| Formula | Space group | Case | Functional | Result |
|---|---|---|---|---|
| tetragonal SrAg2MnS4 | I-42m | - | r²SCAN | resistivity times mean free path along worst axis 84.9 ×10⁻¹⁶ Ω m²; spin polarisation of current 5 % |
| cubic ScCa2TaO6 | Fm-3m | - | BEEF-vdW | mean electron mass 0.59 electron masses |
| WZrSTe3 | P3m1 | - | rVV10 | volume 27 Å³ per atom |
| tetragonal La2Pt3SnSi4 | P-4m2 | - | r²SCAN | unscreened plasma energy of free electrons 4.05 eV; least unscreened plasma energy over polarisations 2.52 eV; lowest plasmon 15.88 eV; sunlight absorbed by an opaque piece 45 %; daylight through a 10 nm film 25 %; width of hyperbolic range 0.00 eV |
| orthorhombic MgAl2SiP4 | Pmn21 | - | r²SCAN+rVV10 | lattice thermal conductivity along a at 300 K by the Boltzmann equation in r2SCAN 34.53 W/(m K); lattice thermal conductivity along b at 300 K by the Boltzmann equation in r2SCAN 34.04 W/(m K); lattice thermal conductivity along c at 300 K by the Boltzmann equation in r2SCAN 34.81 W/(m K); free path beyond which half of the heat is carried at 300 K by the Boltzmann equation in r2SCAN 245.5 nm; mean lattice thermal conductivity with one isotope of each element at 300 K by the Boltzmann equation in r2SCAN 35.05 W/(m K); share of the heat-carrying phonons' scattering that is by four-phonon collisions at 300 K by the Boltzmann equation in r2SCAN 6.7 % |
| monoclinic Ca2CuRuO6 | C2 | - | r²SCAN+U | volume 11 Å³ per atom |
| triclinic Co3TeO8 | P1 | - | r²SCAN+U | other spins edge below the valence band top 0.37 eV; other spins edge above the conduction band bottom 1.09 eV |
| orthorhombic Sn2TeSe3 | Pmn21 | - | r²SCAN+rVV10 | reflectance (450 nm) 32 %; reflectance (550 nm) 37 %; reflectance (633 nm) 39 %; reflectance (650 nm) 39 % |
| rhombohedral In2SeS | R3m | - | HSE | computed band gap 0.6 eV |
| monoclinic KCaBO3 | C2/m | - | r²SCAN | electrons per atom (filled shells, K 3p) 5.9; band centre from the valence band top (filled shells, K 3p) -12.15 eV; electrons per atom (filled shells, B 2p) 1.1; band centre from the valence band top (filled shells, B 2p) -3.83 eV; electrons per atom (filled shells, O 2p) 5.1; band centre from the valence band top (filled shells, O 2p) -2.14 eV |
| monoclinic C10H8CdCl4N2 | P21/c | - | r²SCAN+rVV10 | electron density of states mass 6.3 m_e; effective density of conduction states at 300 K 4e+20 per cm³; distance to the next conduction band 0.00 eV; hole mass 1.9 m_e; hole density of states mass 5.2 m_e; effective density of valence states at 300 K 2.9e+20 per cm³ |
| tetragonal Ag4BiSb3O4S4 | I4mm | - | HSE06+D3 | computed band gap 1.0 eV |
| CsAgCl2 | Cmcm | electrons | r²SCAN+SOC | Seebeck coefficient at 300 K (doping 1e+18 per cm³) -380 μV/K; Seebeck coefficient at 300 K (doping 1e+19 per cm³) -192 μV/K; Seebeck coefficient at 300 K (doping 1e+20 per cm³) -58 μV/K |
| Ca2BiSbO6 | R3 | - | r²SCAN | bulk modulus 122 GPa |
| MnAuAl2 | P4/mmm | - | r²SCAN | unscreened plasma energy of free electrons 6.35 eV; least unscreened plasma energy over polarisations 6.06 eV; lowest plasmon 17.50 eV; plasmonic quality −ε1/ε2 at 633 nm 0.20; sunlight absorbed by an opaque piece 39 %; daylight through a 10 nm film 27 % |
| As2S5 | C2/c | - | r²SCAN and r²SCAN+rVV10 | static permittivity 9 |